NiMgSr (Immm, orthorhombic); r2SCAN; Sr 4d PDOS at E_F (states/eV/Sr atom) 0.44; Ni 3d PDOS at E_F (states/eV/Ni atom) 0.29
AuCu2Pd5 (Immm, orthorhombic); r2SCAN; Pd 4d PDOS at E_F (states/eV/Pd atom) 1.17; Cu 3d PDOS at E_F (states/eV/Cu atom) 0.22; Au 5d PDOS at E_F (states/eV/Au atom) 0.078
GaPd2CaGe (P4/nmm, tetragonal); r2SCAN; Ca 3d PDOS at E_F (states/eV/Ca atom) 0.43; Pd 4d PDOS at E_F (states/eV/Pd atom) 0.31; Ga 4s PDOS at E_F (states/eV/Ga atom) 0.063; Ga 4p PDOS at E_F (states/eV/Ga atom) 0.60; Ge 4s PDOS at E_F (states/eV/Ge atom) 0.057; Ge 4p PDOS at E_F (states/eV/Ge atom) 0.61
Al4PdCoY2 (Amm2, orthorhombic); r2SCAN; Y 4d PDOS at E_F (states/eV/Y atom) 0.84; Co 3d PDOS at E_F (states/eV/Co atom) 0.92; Pd 4d PDOS at E_F (states/eV/Pd atom) 0.14; Al 3p PDOS at E_F (states/eV/Al atom) 0.40
TiV5Mn6 (Cmmm); r2SCAN; Ti 3d PDOS at E_F (states/eV/Ti atom) 0.84; V 3d PDOS at E_F (states/eV/V atom) 0.35; Mn 3d PDOS at E_F (states/eV/Mn atom) 0.41
Ga2NiNb6 (P-62m, hexagonal); r2SCAN; Nb 4d PDOS at E_F (states/eV/Nb atom) 0.78; Ni 3d PDOS at E_F (states/eV/Ni atom) 0.66; Ga 4s PDOS at E_F (states/eV/Ga atom) 0.008; Ga 4p PDOS at E_F (states/eV/Ga atom) 0.19
Mg2In2Ga15 (R-3m); r2SCAN; In 5s PDOS at E_F (states/eV/In atom) 0.14; In 5p PDOS at E_F (states/eV/In atom) 0.31; Ga 4s PDOS at E_F (states/eV/Ga atom) 0.086; Ga 4p PDOS at E_F (states/eV/Ga atom) 0.33
ordered Hg0.5Zn0.5O (I-42d, tetragonal); r2SCAN; Hg 5d PDOS at E_F (states/eV/Hg atom) 0.007; Zn 3d PDOS at E_F (states/eV/Zn atom) 0.009; O 2p PDOS at E_F (states/eV/O atom) 0.025
La5Sb3 (P63/mcm, hexagonal); r2SCAN+rVV10; La 5d PDOS at E_F (states/eV/La atom) 1.07; La 4f PDOS at E_F (states/eV/La atom) 0.089; Sb 5s PDOS at E_F (states/eV/Sb atom) 0.006; Sb 5p PDOS at E_F (states/eV/Sb atom) 0.081
ordered Ti3In0.75Al0.25 (P4/mmm, tetragonal); r2SCAN; Ti 3d PDOS at E_F (states/eV/Ti atom) 0.79; In 5s PDOS at E_F (states/eV/In atom) 0.018; In 5p PDOS at E_F (states/eV/In atom) 0.25; Al 3p PDOS at E_F (states/eV/Al atom) 0.21
Ca4Zn2In (R-3m); r2SCAN; Ca 3d PDOS at E_F (states/eV/Ca atom) 0.73; Zn 3d PDOS at E_F (states/eV/Zn atom) 0.003; In 5s PDOS at E_F (states/eV/In atom) 0.051; In 5p PDOS at E_F (states/eV/In atom) 0.20
RhSrGe2Si (I4mm, tetragonal); r2SCAN; Sr 4d PDOS at E_F (states/eV/Sr atom) 0.23; Rh 4d PDOS at E_F (states/eV/Rh atom) 0.38; Ge 4s PDOS at E_F (states/eV/Ge atom) 0.048; Ge 4p PDOS at E_F (states/eV/Ge atom) 0.24; Si 3p PDOS at E_F (states/eV/Si atom) 0.38
In2NiMg (Cmcm, orthorhombic); r2SCAN; Ni 3d PDOS at E_F (states/eV/Ni atom) 0.37; In 5s PDOS at E_F (states/eV/In atom) 0.060; In 5p PDOS at E_F (states/eV/In atom) 0.33
Cu7P (Fm-3m, cubic); r2SCAN; Cu 3d PDOS at E_F (states/eV/Cu atom) 0.084; P 3p PDOS at E_F (states/eV/P atom) 0.35
Ga2RhHf6 (P-62m, hexagonal); r2SCAN; Hf 5d PDOS at E_F (states/eV/Hf atom) 1.09; Rh 4d PDOS at E_F (states/eV/Rh atom) 0.40; Ga 4s PDOS at E_F (states/eV/Ga atom) 0.017; Ga 4p PDOS at E_F (states/eV/Ga atom) 0.24
ZnCuPt2Hf2 (Ibam, orthorhombic); r2SCAN; Hf 5d PDOS at E_F (states/eV/Hf atom) 0.63; Pt 5d PDOS at E_F (states/eV/Pt atom) 0.13; Cu 3d PDOS at E_F (states/eV/Cu atom) 0.094; Zn 3d PDOS at E_F (states/eV/Zn atom) 0.009
Au4MnHf (C2/m, monoclinic); r2SCAN; Hf 5d PDOS at E_F (states/eV/Hf atom) 0.73; Mn 3d PDOS at E_F (states/eV/Mn atom) 0.17; Au 5d PDOS at E_F (states/eV/Au atom) 0.051
ZnRu3Y2 (R-3m, rhombohedral); r2SCAN; Y 4d PDOS at E_F (states/eV/Y atom) 0.44; Ru 4d PDOS at E_F (states/eV/Ru atom) 0.67; Zn 3d PDOS at E_F (states/eV/Zn atom) 0.019
In5Rh6Cr (Cmmm, orthorhombic); r2SCAN; Cr 3d PDOS at E_F (states/eV/Cr atom) 1.18; Rh 4d PDOS at E_F (states/eV/Rh atom) 0.44; In 5s PDOS at E_F (states/eV/In atom) 0.013; In 5p PDOS at E_F (states/eV/In atom) 0.13
VTi8Sb2 (Immm, orthorhombic); r2SCAN; Ti 3d PDOS at E_F (states/eV/Ti atom) 0.81; V 3d PDOS at E_F (states/eV/V atom) 0.53; Sb 5s PDOS at E_F (states/eV/Sb atom) 0.009; Sb 5p PDOS at E_F (states/eV/Sb atom) 0.081
Ga2InRh5Y2 (P4/mbm, tetragonal); r2SCAN; Y 4d PDOS at E_F (states/eV/Y atom) 0.34; Rh 4d PDOS at E_F (states/eV/Rh atom) 0.41; In 5s PDOS at E_F (states/eV/In atom) 0.038; In 5p PDOS at E_F (states/eV/In atom) 0.45; Ga 4s PDOS at E_F (states/eV/Ga atom) 0.030; Ga 4p PDOS at E_F (states/eV/Ga atom) 0.26
Pt4ZrMg3 (P4/mmm, tetragonal); r2SCAN; Zr 4d PDOS at E_F (states/eV/Zr atom) 0.93; Pt 5d PDOS at E_F (states/eV/Pt atom) 0.19
Rh3Pr2Ge5 (Ibam, orthorhombic); r2SCAN; Pr 5d PDOS at E_F (states/eV/Pr atom) 0.51; Rh 4d PDOS at E_F (states/eV/Rh atom) 0.48; Ge 4s PDOS at E_F (states/eV/Ge atom) 0.034; Ge 4p PDOS at E_F (states/eV/Ge atom) 0.27
Y11Si10 (I4/mmm, tetragonal); r2SCAN; Y 4d PDOS at E_F (states/eV/Y atom) 0.74; Si 3p PDOS at E_F (states/eV/Si atom) 0.19